With r2SCAN+rVV10, we obtain for a-B0.216C0.693N0.091:H (12 at.% H, ρ = 2.647 g/cm³) (remark: a learned potential made the glass; the glass is under strong stress) a vibrational entropy at 300 K of 0.594 k_B per atom and a zero-point energy of 178 meV/atom.

With r2SCAN+rVV10, we obtain for amorphous C55Si45 at 2.660 g/cm³ (remark: a learned potential made the glass; the glass is under strong stress) a vibrational entropy at 300 K of 1.25 k_B per atom and a zero-point energy of 101 meV/atom.

Calculations on zirconium-copper-aluminum-nickel amorphous alloy (47 at.% Zr, 31 at.% Cu, 13 at.% Al and 9 at.% Ni) with r²SCAN (remark: a learned potential made the glass) yield a vibrational entropy at 300 K of 4.23 k_B per atom and a zero-point energy of 29.8 meV/atom.

With r2SCAN+rVV10, we obtain for amorphous Ti63Al20La17 oxide (remark: a learned potential made the glass) a vibrational entropy at 300 K of 2.12 k_B per atom and a zero-point energy of 74.4 meV/atom.

Calculations on amorphous Ge10Te83S7 with r2SCAN+rVV10 (remark: a learned potential made the glass) yield a vibrational entropy at 300 K of 5.89 k_B per atom and a zero-point energy of 19.5 meV/atom.

Calculations on a-(Al0.61B0.39)2O3 with r2SCAN+rVV10 (remark: a learned potential made the glass) yield a vibrational entropy at 300 K of 1.53 k_B per atom and a zero-point energy of 107 meV/atom.

Calculations on amorphous arsenic-antimony-tellurium-selenium (26 at.% As, 31 at.% Sb, 11 at.% Te and 32 at.% Se) with r2SCAN+rVV10 (remark: a learned potential made the glass) yield a vibrational entropy at 300 K of 5.36 k_B per atom and a zero-point energy of 22.3 meV/atom.

Calculations on amorphous Hf54La46 oxide with r2SCAN+rVV10 (remark: a learned potential made the glass) yield a vibrational entropy at 300 K of 2.80 k_B per atom and a zero-point energy of 58.8 meV/atom.